| formula | space group | system | theory | E_onset (α = 10 μm⁻¹) [eV] | reflectance at 589 nm [%] | n at 589 nm | imaginary refractive index (589 nm) | n at 193 nm | imaginary refractive index (193 nm) |
|---|---|---|---|---|---|---|---|---|---|
| chalcopyrite magnesium silicon arsenide | I-42d, tetragonal | (100) in-plane biaxial strain of -3% | r²SCAN0 | 3.693 | 24.12 | 2.930 | 0.000 | 2.527 | 2.747 |